{"formula": "NbC(100)/BiCuS₂(001) interface", "xc": "r2SCAN+rVV10", "remark": "this method failed a lab check: work of separation", "work of separation (WoS) [J/m²]": 1.12}